{"formula": "SBr2", "sg": "Fdd2", "xc": "r²SCAN+rVV10", "density ρ [g/cc]": 3.37, "signed distance to the hull of all other phases (positive above) [meV atom⁻¹]": 136, "cohesive energy Ec [eV per atom]": 1.92}
{"formula": "Ba3LaSbSe3", "sg": "P4/mmm", "xc": "r²SCAN+rVV10", "density ρ [g/cc]": 5.28, "cohesive energy Ec [eV per atom]": 4.87}
{"formula": "Cl4FeLi", "sg": "P-42c", "xc": "r²SCAN+rVV10", "density ρ [g/cc]": 2.27, "signed distance to the hull of all other phases (positive above) [meV atom⁻¹]": 17, "cohesive energy Ec [eV per atom]": 3.43}
{"formula": "Al2Mg2MnN5", "sg": "C2", "xc": "r²SCAN+rVV10", "density ρ [g/cc]": 3.38, "signed distance to the hull of all other phases (positive above) [meV atom⁻¹]": 161, "cohesive energy Ec [eV per atom]": 4.90}
{"formula": "O13S4Sr", "sg": "C2/c", "xc": "r²SCAN+rVV10", "density ρ [g/cc]": 2.74, "signed distance to the hull of all other phases (positive above) [meV atom⁻¹]": 27, "cohesive energy Ec [eV per atom]": 4.47}
{"formula": "MgO3Se", "sg": "Pnma", "xc": "r²SCAN+rVV10", "density ρ [g/cc]": 4.48, "signed distance to the hull of all other phases (positive above) [meV atom⁻¹]": 17, "cohesive energy Ec [eV per atom]": 4.43}
{"formula": "F5NiRb3", "sg": "P4/mmm", "xc": "r²SCAN+U", "density ρ [g/cc]": 4.26, "signed distance to the hull of all other phases (positive above) [meV atom⁻¹]": 2}
{"formula": "F7SrTa", "sg": "P21/m", "xc": "r²SCAN", "density ρ [g/cc]": 5.66, "signed distance to the hull of all other phases (positive above) [meV atom⁻¹]": -102, "cohesive energy Ec [eV per atom]": 5.60}
{"formula": "CeGeNi", "sg": "Pnma", "xc": "r²SCAN", "density ρ [g/cc]": 8.07, "signed distance to the hull of all other phases (positive above) [meV atom⁻¹]": -35, "cohesive energy Ec [eV per atom]": 4.91, "D(EF) [per eV per atom]": 0.66}
{"formula": "LaPdSb2", "sg": "P4/nmm", "xc": "r²SCAN+rVV10", "density ρ [g/cc]": 7.93, "signed distance to the hull of all other phases (positive above) [meV atom⁻¹]": 8, "cohesive energy Ec [eV per atom]": 4.56, "D(EF) [per eV per atom]": 0.68}
{"formula": "Ga2S3", "sg": "P21/c", "xc": "r²SCAN+D4", "density ρ [g/cc]": 3.42, "signed distance to the hull of all other phases (positive above) [meV atom⁻¹]": 50, "lab value": "Ga2S3 (monoclinic, Cc): density 3.7 g/cm³ (298 K)"}
{"formula": "NiPbY", "sg": "Pnma", "xc": "r²SCAN", "density ρ [g/cc]": 9.31, "cohesive energy Ec [eV per atom]": 4.37, "D(EF) [per eV per atom]": 0.495}